Computed values

Crystal, Symmetry, Case, Functional, Result
MnCs4PF3, P4/nmm, -, r2SCAN, volume per atom 27 Å³/atom
rutile MgF2, -, "uniaxially strained by +2% along [001], zero transverse strain", LAK, hole effective mass (harmonic mean over directions) 2.943 m_0; E(ε) − E(0) 2.341 meV atom⁻¹; stress along the uniaxial loading direction (positive for tension) 4.170 GPa